Simulation summary

GGA-PBEsol gives copper indium oxide (No. 160) a volume of the conventional unit cell (hexagonal axes) of 161.4 Å³, a number of formula units Z of 3 and a volume per atom of 13.45 Å³.
GGA-PBEsol predicts that TaSbO4F2 (I-42m) has a volume of the conventional unit cell of 475.9 Å³ and a number of atoms in the cell of 32.